Calculated properties

Formula  Functional  out-of-plane interlayer force constant per unit area [GPa/nm]  Interlayer sliding stiffness [GPa/nm]  van der Waals gap (nucleus to nucleus) [Å]
bilayer NbPdTe₅  r²SCAN+rVV10  48.7  11.1  2.318